Simulation summary

r2SCAN meta-GGA predicts that LaY3Sc4O12 in Pm has an occupation n_5d per La atom of 1.2, an occupied La 5d band center relative to the valence band maximum of -2.19 eV, an occupation n_4f per La atom of 0.2, an occupied La 4f band center relative to the valence band maximum of -1.25 eV, an occupation n_4d per Y atom of 1.2 and an occupied Y 4d band center relative to the valence band maximum of -2.18 eV.
r2SCAN+U predicts that BaCr2O14P4 in No. 2 has an occupation n_5p per Ba atom of 6.0, an occupied Ba 5p band center relative to the valence band maximum of -11.04 eV, an occupation n_3d per Cr atom of 4.0, an occupied Cr 3d band center relative to the valence band maximum of -2.12 eV, an occupation n_3p per P atom of 1.1 and an occupied P 3p band center relative to the valence band maximum of -5.97 eV.
r2SCAN meta-GGA gives Ga4IrRh3 in No. 123 an occupation n_4p per Ga atom of 2.1 and a band center ε_4p − EF of occupied Ga states of -5.17 eV.
r2SCAN meta-GGA gives AlPt6V in No. 123 an occupation n_3d per V atom of 3.7, a band center ε_3d − EF of occupied V states of -2.40 eV, an occupation n_5d per Pt atom of 8.9, a band center ε_5d − EF of occupied Pt states of -3.82 eV, an occupation n_3p per Al atom of 2.1 and a band center ε_3p − EF of occupied Al states of -5.11 eV.
r2SCAN meta-GGA gives CSbTi2 in No. 166 an occupation n_3d per Ti atom of 2.9, a band center ε_3d − EF of occupied Ti states of -2.61 eV, an occupation n_2p per C atom of 3.4, a band center ε_2p − EF of occupied C states of -3.71 eV, an occupation n_5s per Sb atom of 1.7 and a band center ε_5s − EF of occupied Sb states of -10.02 eV.
r2SCAN meta-GGA predicts that In3LiMg2 in No. 65 has an occupation n_5s per In atom of 1.4, a band center ε_5s − EF of occupied In states of -5.40 eV, an occupation n_5p per In atom of 2.7 and a band center ε_5p − EF of occupied In states of -2.83 eV.
r2SCAN meta-GGA predicts that Ac2N2S2Zr in No. 139 has an occupation n_2p per N atom of 4.0, an occupied N 2p band center relative to the valence band maximum of -2.12 eV, an occupation n_3p per S atom of 4.6 and an occupied S 3p band center relative to the valence band maximum of -2.96 eV.
r2SCAN+U gives CaLaFeWO6 in P1 an occupation n_5d per La atom of 1.2, an occupied La 5d band center relative to the valence band maximum of -5.06 eV, an occupation n_4f per La atom of 0.2, an occupied La 4f band center relative to the valence band maximum of -3.91 eV, an occupation n_3d per Fe atom of 6.2 and an occupied Fe 3d band center relative to the valence band maximum of -3.96 eV.
r2SCAN+U gives BiCo(PO4)2 in P-3m1 an occupation n_3p per P atom of 1.0, an occupied P 3p band center relative to the valence band maximum of -5.01 eV, an occupation n_2p per O atom of 5.0 and an occupied O 2p band center relative to the valence band maximum of -2.83 eV.
r2SCAN meta-GGA predicts that Mn6Sn6Tm in No. 191 has an occupation n_5p per Sn atom of 3.0 and a band center ε_5p − EF of occupied Sn states of -3.29 eV.
r2SCAN meta-GGA gives Cu2NiSn4 in No. 12 an occupation n_3d per Ni atom of 8.9, a band center ε_3d − EF of occupied Ni states of -2.26 eV, an occupation n_3d per Cu atom of 9.7, a band center ε_3d − EF of occupied Cu states of -3.68 eV, an occupation n_5s per Sn atom of 1.6 and a band center ε_5s − EF of occupied Sn states of -7.39 eV.
r2SCAN+rVV10 predicts that BrHgIO2Pb2 in No. 8 has an occupation n_6s per Pb atom of 1.9, an occupied Pb 6s band center relative to the valence band maximum of -6.28 eV, an occupation n_6p per Pb atom of 1.1, an occupied Pb 6p band center relative to the valence band maximum of -2.91 eV, an occupation n_5d per Hg atom of 9.8 and an occupied Hg 5d band center relative to the valence band maximum of -6.13 eV.
r2SCAN meta-GGA gives RhAl8 in I4/mmm an occupation n_4d per Rh atom of 8.4, a band center ε_4d − EF of occupied Rh states of -3.23 eV, an occupation n_3p per Al atom of 2.1 and a band center ε_3p − EF of occupied Al states of -4.54 eV.
r2SCAN meta-GGA gives Ge3InY4 in No. 25 an occupation n_4s per Ge atom of 1.3, a band center ε_4s − EF of occupied Ge states of -8.69 eV, an occupation n_4p per Ge atom of 3.0 and a band center ε_4p − EF of occupied Ge states of -2.63 eV.
r2SCAN meta-GGA predicts that Li2O6PbTe in No. 34 has an occupation n_5p per Te atom of 1.2, an occupied Te 5p band center relative to the valence band maximum of -4.94 eV, an occupation n_2p per O atom of 5.0 and an occupied O 2p band center relative to the valence band maximum of -2.10 eV.
r2SCAN+rVV10 gives NbH10C4OS2Cl3 in P1 an occupation n_4d per Nb atom of 3.0, an occupied Nb 4d band center relative to the valence band maximum of -3.43 eV, an occupation n_1s per H atom of 0.7, an occupied H 1s band center relative to the valence band maximum of -5.26 eV, an occupation n_2p per C atom of 3.2 and an occupied C 2p band center relative to the valence band maximum of -4.71 eV.
r2SCAN+rVV10 gives GaInLa2Se5 in No. 36 an occupation n_5d per La atom of 1.8, an occupation n_4f per La atom of 0.2, an occupied La 4f band center relative to the valence band maximum of -2.01 eV, an occupation n_5s per In atom of 1.8, an occupied In 5s band center relative to the valence band maximum of -2.84 eV and an occupation n_5p per In atom of 1.0.
r2SCAN meta-GGA predicts that Au3InGa7 in R-3c has an occupation n_5d per Au atom of 9.5, a band center ε_5d − EF of occupied Au states of -5.46 eV, an occupation n_5s per In atom of 1.5, a band center ε_5s − EF of occupied In states of -3.60 eV, an occupation n_5p per In atom of 1.4 and a band center ε_5p − EF of occupied In states of -4.22 eV.
r2SCAN meta-GGA predicts that Fe5MoPt6 in No. 71 has an occupation n_4d per Mo atom of 5.2, a band center ε_4d − EF of occupied Mo states of -3.38 eV, an occupation n_3d per Fe atom of 6.5, a band center ε_3d − EF of occupied Fe states of -3.30 eV, an occupation n_5d per Pt atom of 9.0 and a band center ε_5d − EF of occupied Pt states of -4.05 eV.
r2SCAN+rVV10 predicts that Br2Cs5Sb2 in No. 64 has an occupation n_5p per Cs atom of 6.0, an occupied Cs 5p band center relative to the valence band maximum of -9.77 eV, an occupation n_5s per Sb atom of 1.8, an occupied Sb 5s band center relative to the valence band maximum of -8.19 eV, an occupation n_5p per Sb atom of 4.1 and an occupied Sb 5p band center relative to the valence band maximum of -1.27 eV.
r2SCAN meta-GGA gives B6Hf2Zr in No. 191 an occupation n_5d per Hf atom of 3.0, a band center ε_5d − EF of occupied Hf states of -4.21 eV, an occupation n_4d per Zr atom of 3.0, a band center ε_4d − EF of occupied Zr states of -4.00 eV, an occupation n_2p per B atom of 2.5 and a band center ε_2p − EF of occupied B states of -5.21 eV.
r2SCAN meta-GGA predicts that CaLa3Sn12 in No. 123 has an occupation n_5p per Sn atom of 2.5 and a band center ε_5p − EF of occupied Sn states of -2.83 eV.
r2SCAN meta-GGA gives B2Fe5MoTi2 in No. 127 an occupation n_2p per B atom of 2.7 and a band center ε_2p − EF of occupied B states of -4.43 eV.
r2SCAN meta-GGA gives Al2CoY in No. 65 an occupation n_4d per Y atom of 2.1, a band center ε_4d − EF of occupied Y states of -2.14 eV, an occupation n_3d per Co atom of 8.0, a band center ε_3d − EF of occupied Co states of -1.88 eV, an occupation n_3p per Al atom of 2.3 and a band center ε_3p − EF of occupied Al states of -2.74 eV.
r2SCAN meta-GGA predicts that Pt5Sr2Zn5 in No. 47 has an occupation n_5d per Pt atom of 9.4, a band center ε_5d − EF of occupied Pt states of -3.07 eV, an occupation n_3d per Zn atom of 10 and a band center ε_3d − EF of occupied Zn states of -7.45 eV.
r2SCAN meta-GGA gives Pt3Rh2V in No. 70 an occupation n_3d per V atom of 3.7, a band center ε_3d − EF of occupied V states of -2.23 eV, an occupation n_4d per Rh atom of 8.2, a band center ε_4d − EF of occupied Rh states of -2.85 eV, an occupation n_5d per Pt atom of 8.9 and a band center ε_5d − EF of occupied Pt states of -3.90 eV.
r2SCAN meta-GGA predicts that Ba2PdSn4Zn3 in No. 115 has an occupation n_5s per Sn atom of 1.7, a band center ε_5s − EF of occupied Sn states of -7.26 eV, an occupation n_5p per Sn atom of 3.5 and a band center ε_5p − EF of occupied Sn states of -2.48 eV.
r2SCAN meta-GGA predicts that B4CrDy in No. 55 has an occupation n_5d per Dy atom of 2.1, a band center ε_5d − EF of occupied Dy states of -4.03 eV, an occupation n_3d per Cr atom of 4.9, a band center ε_3d − EF of occupied Cr states of -2.60 eV, an occupation n_2p per B atom of 2.5 and a band center ε_2p − EF of occupied B states of -4.38 eV.
r2SCAN meta-GGA gives CoIrLa8Pt2 in No. 10 an occupation n_5d per La atom of 2.1, a band center ε_5d − EF of occupied La states of -1.84 eV, an occupation n_4f per La atom of 0.2, a band center ε_4f − EF of occupied La states of -2.10 eV, an occupation n_3d per Co atom of 7.9 and a band center ε_3d − EF of occupied Co states of -1.75 eV.
r2SCAN+rVV10 gives C16H19BrO3 in No. 2 an occupation n_4p per Br atom of 5.0 and an occupied Br 4p band center relative to the valence band maximum of -2.14 eV.
r2SCAN meta-GGA predicts that As2Gd5IO10 in No. 12 has an occupation n_4p per As atom of 1.8, an occupied As 4p band center relative to the valence band maximum of -4.28 eV, an occupation n_2p per O atom of 4.9, an occupied O 2p band center relative to the valence band maximum of -2.96 eV, an occupation n_5p per I atom of 5.3 and an occupied I 5p band center relative to the valence band maximum of -1.88 eV.
r2SCAN meta-GGA predicts that NaLi2Ru6O12 in P-6 has an occupation n_4d per Ru atom of 6.2, a band center ε_4d − EF of occupied Ru states of -3.25 eV, an occupation n_2p per O atom of 4.9 and a band center ε_2p − EF of occupied O states of -5.13 eV.